Crystal & Space group & System & measured & Functional & Result \\
\hline
V$_2$O(PO$_4$) & P-1, triclinic & - & - & r2SCAN+rVV10 & mass density 4.42 g/cm³; E$_{hull}$ (compound itself excluded from the hull) 65 meV per atom; cohesive energy per atom 5.98 eV/atom \\
SmSF & P4/nmm, tetragonal & - & density 6.49 g/cm³ (tetragonal PbFCl type, X-ray density) & r²SCAN & mass density 6.47 g/cm³; E$_{hull}$ (compound itself excluded from the hull) -47 meV per atom \\
LiMn$_2$F$_7$ & C2/c, monoclinic & - & - & r2SCAN+U & mass density 3.68 g/cm³; E$_{hull}$ (compound itself excluded from the hull) 12 meV per atom \\
B8 MgTe & - & - & MgTe (phase not stated): cohesive energy 132 kcal/mol, or 2.86 eV per atom (four-coordinate structure); MgTe (wurtzite, P63mc): density 3.85 g/cm³ & r2SCAN+rVV10 & mass density 4.85 g/cm³; E$_{hull}$ (compound itself excluded from the hull) 23 meV per atom; cohesive energy per atom 3.17 eV/atom \\
Cs$_2$GeI$_4$ & Fmm2, orthorhombic & - & - & r2SCAN+rVV10 & mass density 4.34 g/cm³; E$_{hull}$ (compound itself excluded from the hull) 14 meV per atom; cohesive energy per atom 2.80 eV/atom \\
NiPt$_3$S$_4$ & P4$_2$/m, tetragonal & - & - & r²SCAN & mass density 9.68 g/cm³; E$_{hull}$ (compound itself excluded from the hull) 12 meV per atom; cohesive energy per atom 4.70 eV/atom \\
LuOI & P4/nmm, tetragonal & - & - & optB86b-vdW & mass density 7.77 g/cm³; E$_{hull}$ (compound itself excluded from the hull) -87 meV per atom \\
Cs$_2$LiAgBr$_4$ & P-4m2, tetragonal & - & - & r²SCAN & mass density 4.30 g/cm³; E$_{hull}$ (compound itself excluded from the hull) 29 meV per atom; cohesive energy per atom 2.95 eV/atom \\
BaSn(BO$_3$)$_2$ & R-3c, rhombohedral & - & - & r²SCAN & mass density 4.81 g/cm³; E$_{hull}$ (compound itself excluded from the hull) -25 meV per atom; cohesive energy per atom 6.08 eV/atom \\
BeB$_2$Se$_4$ & I-4, tetragonal & - & - & r²SCAN & mass density 4.82 g/cm³; E$_{hull}$ (compound itself excluded from the hull) 55 meV per atom; cohesive energy per atom 4.12 eV/atom \\
K$_4$CuO$_4$ & C2/m, monoclinic & - & - & r²SCAN & mass density 2.96 g/cm³; cohesive energy per atom 3.24 eV/atom \\
Mg2NiRh5B2 & P4/mbm & - & - & r²SCAN & mass density 8.58 g/cm³; E$_{hull}$ (compound itself excluded from the hull) -32 meV per atom; cohesive energy per atom 5.26 eV/atom; total DOS at the Fermi energy 0.38 per eV per atom \\
LiMg$_2$In$_2$ & R-3m, rhombohedral & spin polarization neglected & - & r²SCAN & mass density 4.27 g/cm³; cohesive energy per atom 2.07 eV/atom; total DOS at the Fermi energy 0.40 per eV per atom \\
InBiPo$_3$ & R3m, rhombohedral & - & - & r2SCAN+rVV10 & mass density 9.00 g/cm³; E$_{hull}$ (compound itself excluded from the hull) 29 meV per atom; cohesive energy per atom 2.69 eV/atom; total DOS at the Fermi energy 0.07 per eV per atom \\
YTe & P-6m2, hexagonal & - & - & r2SCAN+rVV10 & mass density 6.14 g/cm³; E$_{hull}$ (compound itself excluded from the hull) 9 meV per atom; cohesive energy per atom 4.99 eV/atom; total DOS at the Fermi energy 0.28 per eV per atom \\
ZrCuGa & P-6m2, hexagonal & - & - & r²SCAN & mass density 7.57 g/cm³; E$_{hull}$ (compound itself excluded from the hull) 13 meV per atom; cohesive energy per atom 4.64 eV/atom; total DOS at the Fermi energy 0.50 per eV per atom \\
Rb$_2$TlI$_3$ & P-3m1, trigonal & - & - & r²SCAN & mass density 4.33 g/cm³; E$_{hull}$ (compound itself excluded from the hull) 4 meV per atom; cohesive energy per atom 2.62 eV/atom \\
ScCo4P2 & P42/mnm & - & - & r²SCAN & mass density 6.84 g/cm³; E$_{hull}$ (compound itself excluded from the hull) 48 meV per atom; cohesive energy per atom 4.95 eV/atom; total DOS at the Fermi energy 0.43 per eV per atom \\
Cr$_2$S$_2$IBr & Pmm2, orthorhombic & - & - & r2SCAN+rVV10 & mass density 4.34 g/cm³; E$_{hull}$ (compound itself excluded from the hull) 9 meV per atom; cohesive energy per atom 3.73 eV/atom \\
K$_2$MnCl$_5$ & I4mm, tetragonal & - & - & r2SCAN+U & mass density 2.22 g/cm³; E$_{hull}$ (compound itself excluded from the hull) 30 meV per atom \\
KCuCoF$_7$ & Imma, orthorhombic & - & - & r2SCAN+U & mass density 3.53 g/cm³; E$_{hull}$ (compound itself excluded from the hull) 12 meV per atom \\
LiFeCr$_4$S$_8$ & F-43m, cubic & - & - & r²SCAN & mass density 3.51 g/cm³; E$_{hull}$ (compound itself excluded from the hull) -19 meV per atom; cohesive energy per atom 4.18 eV/atom \\
Ba$_2$ScPuO$_6$ & Fm-3m, cubic & - & - & r²SCAN & mass density 7.21 g/cm³; E$_{hull}$ (compound itself excluded from the hull) -60 meV per atom; cohesive energy per atom 6.21 eV/atom \\
Ba(BH$_4$)$_2$ & Fm-3m, cubic & - & - & r²SCAN & mass density 2.66 g/cm³; E$_{hull}$ (compound itself excluded from the hull) 15 meV per atom; cohesive energy per atom 3.46 eV/atom \\
NaPd$_2$O$_4$ & R-3m, rhombohedral & - & - & r²SCAN & mass density 6.33 g/cm³; cohesive energy per atom 3.65 eV/atom; total DOS at the Fermi energy 0.48 per eV per atom \\
NaPd2AuSb & P4/nmm & - & - & GGA-PBE & mass density 8.72 g/cm³; E$_{hull}$ (compound itself excluded from the hull) 122 meV per atom; cohesive energy per atom 3.15 eV/atom; total DOS at the Fermi energy 0.53 per eV per atom \\
CsSnVF6 & Imma & - & - & r2SCAN+U & mass density 4.32 g/cm³; E$_{hull}$ (compound itself excluded from the hull) 45 meV per atom \\
TiZnAl & Imma, orthorhombic & - & - & r²SCAN & mass density 5.10 g/cm³; E$_{hull}$ (compound itself excluded from the hull) 18 meV per atom; cohesive energy per atom 3.62 eV/atom; total DOS at the Fermi energy 0.45 per eV per atom \\
TaAs$_2$ & I4/mmm, tetragonal & - & TaAs2 (NbAs2 type, C2/m): density 10.34 g/cm³ (X-ray density, X-ray diffraction) & GGA-PBEsol & mass density 11.20 g/cm³; avg. NN distance r$_{NN}$ 2.759 angstrom; a-axis lattice constant 3.399 angstrom; unit-cell parameter c 8.485 angstrom; average distance from the As site to its 8 nearest neighbors 2.790 angstrom \\
Rb$_2$LiGaF$_6$ & R-3m, rhombohedral & - & - & GGA-PBE & mass density 4.02 g/cm³; E$_{hull}$ (compound itself excluded from the hull) -26 meV per atom; cohesive energy per atom 4.09 eV/atom \\
Fe$_3$Pt & Pm-3n, cubic & - & - & r²SCAN & mass density 11.42 g/cm³; E$_{hull}$ (compound itself excluded from the hull) -2 meV per atom; cohesive energy per atom 5.13 eV/atom; total DOS at the Fermi energy 0.51 per eV per atom \\
wolframite-type MgWO4 & P2/c & - & density 6.89 g/cm³ & GGA-PBE & mass density 6.67 g/cm³; E$_{hull}$ (compound itself excluded from the hull) -91 meV per atom; cohesive energy per atom 6.17 eV/atom \\